Simulation summary

1. MgGeAs2 (space group P3m1): PBEsol+D3 cell volume 97.94 Å³, number of atoms in the cell 4
2. V3CrW2 (space group Amm2): SevenNet-0 (machine-learned potential) volume of the unit cell 167.5 Å³, number of formula units Z 2
3. NiAu5 (space group C2/m): EAM (force field) (remark: doubtful: it relaxed to a cell whose proportions differ from the given one's by over 8%) cell volume (Z = 2) 193.0 Å³
4. CsBr2F (space group P4/mmm): PET-MAD-S 1.6 (machine-learned potential) volume of the unit cell (4 atoms) 134.5 Å³
5. YRu2Zn20 (space group Fd-3m): DFT-r2SCAN unit cell volume 2782 Å³, number of atoms in the cell 184, volume per atom 15.12 Å³
6. Sr5Au4Ge (space group P4/mmm): DFT-PBEsol unit cell volume 266.6 Å³, number of atoms in the cell 10
7. layered hexagonal MgMoN2: SevenNet-0 (machine-learned potential) volume of the conventional unit cell 78.94 Å³, number of formula units Z 2
8. TaWN2 (space group R-3m): DFT-r2SCAN unit-cell volume (hexagonal axes, 36 atoms) 432.7 Å³
9. Sc3AsS (space group P21/m): DFT-HSE06 volume of the unit cell (10 atoms) 202.9 Å³, volume per atom 20.29 Å³
10. W2Re2Se5Te3 (space group P3m1): rev-vdW-DF2 cell volume V (12 atoms) 265.1 Å³
11. InGaN2 (space group Pmn21): DFT-PBEsol unit-cell volume (8 atoms) 107.9 Å³, volume per atom 13.49 Å³
12. Y4N3 (space group R-3m): r²SCAN+rVV10 unit-cell volume (hexagonal axes) 361.4 Å³, number of atoms in the cell 21
13. La2NAs (space group P4/mmm): DFT-HSE06 unit cell volume 97.67 Å³, number of formula units Z 1, volume per atom 24.42 Å³
14. TlIn5S8 (space group C2/m): r²SCAN+rVV10 unit-cell volume (28 atoms) 654.6 Å³, volume per atom 23.38 Å³
15. Rh7Ir2 (space group P-31m): DFT-r2SCAN conventional cell volume 124.4 Å³, number of formula units Z 1, volume per atom 13.82 Å³
16. MnCoAs (space group P4/nmm): DFT-PBEsol volume of the unit cell 75.74 Å³, number of atoms in the cell 6, volume per atom 12.62 Å³